At the r2SCAN level, Ca₆Cu₃N₅ (space group P4₂mc, No. 105) shows a me* (∥ ab) of 0.89 m₀ and an electron effective mass me* along the c direction of 0.49 m₀.
According to r2SCAN with HSE06 band edges, the S self-interstitial in Zn₂SeS (space group R3m, No. 160) has a (+1/0) level relative to the valence band maximum of 0.30 eV and a donor ionization energy (+1/0) of 2.32 eV.
At the HSE06 level, Rb2US2Br2 (space group I4/mmm) shows a computed lowest direct bandgap of 2.51 eV.
According to r2SCAN+U, NaCo₂AlF₈ (space group P2/m, No. 10) has a hole mass 16° off the ab-plane normal of 37 m₀.
At the r2SCAN level, Mg₆ZnFeO₈ (space group Cmmm, No. 65) shows a mean Fe spin moment together with the spin it induces in its surroundings of 3.9 μB.
According to HSE06+SOC, p-type conduction in Y₂BeO₄ (space group Pnma, No. 62) has a S (900 K, doping 1e+18 cm⁻³) of 818 uV/K, a S (900 K, doping 1e+19 cm⁻³) of 619 uV/K, a S (900 K, doping 1e+20 cm⁻³) of 422 uV/K and a S (900 K, doping 1e+21 cm⁻³) of 231 uV/K.
According to r2SCAN, Ga₂TaNb₃O₁₂ (space group Cmm2, No. 35) has a net spin moment of 0.0 μ_B/atom.
According to r2SCAN, BaMg2Ru2O7 (space group I4/mmm) has an average net Bader charge per Ba atom of 1.60 e, an average net Bader charge per Mg atom of 1.75 e, an average net Bader charge per Ru atom of 1.81 e and an average net Bader charge per O atom of -1.25 e.
According to TASK, AgAl3As2Te2 (space group P-4m2) has an excess of the minimum direct energy gap over Eg (DFT, TASK functional) of 0.14 eV.
At the r2SCAN level, Y₅PdS₄ (space group C2/m, No. 12) shows a perceptual lightness L* of 74, an a* coordinate in CIELAB color space of 2, a CIELAB b* of 18 and a C*ab of 18.
According to r2SCAN, PdAg8Au3 (space group P2/m) has a principal component of the electric field gradient at the palladium site of -1.34 ×10²¹ V/m², a ηQ(Pd) of 0.45, a size of the Pd NMR quadrupolar coupling CQ of 21.4 MHz and a highest Pd NQR frequency of 6.18 MHz.
According to r2SCAN+rVV10 with HSE06 band edges, cubic CeO₂(111) on top of rhombohedral YOF(0001) has a valence band lineup (CeO₂ measured from YOF) of -0.36 eV and a conduction band lineup (CeO₂ measured from YOF) of -3.55 eV.
At the r2SCAN+rVV10 shifted to the HSE06 gap level, Ba₄BiTe₂Br (space group I4/mmm, No. 139) shows a computed excess of the optical onset over the energy gap of 0.06 eV, a photon energy hν at the 10 per micron onset of direct absorption of 2.23 eV, an absorption coefficient at 589 nm from direct transitions of 8.9 per μm and an ideal solar cell efficiency for a 0.5 μm thick absorber with direct absorption only of 29.2 %.
At the r2SCAN level, LaAg₃S₃ (space group R3̄, No. 148) shows an electron DOS effective mass of 0.29 m₀, an effective density of states for electrons at room temperature of 3.9e+18 cm^-3, an energy separation between the two lowest conduction bands of 1.24 eV, an effective mass of holes of 1.3 m₀, a m*_DOS,h of 3.0 m₀ and an effective DOS Nv (T = 300 K) of 1.3e+20 cm^-3.
At the r2SCAN level, Y₂Mg₃Ga₂ (space group C2/m, No. 12) shows an orbital-resolved DOS at EF for Y 4d (eV⁻¹ per Y atom) of 1.26, an orbital-resolved DOS at EF for Ga 4s (eV⁻¹ per Ga atom) of 0.028 and an orbital-resolved DOS at EF for Ga 4p (eV⁻¹ per Ga atom) of 0.48.
According to r2SCAN, L10 TiGa (space group P4/mmm, No. 123) has a density of states at the Fermi energy of 0.61 per eV per atom.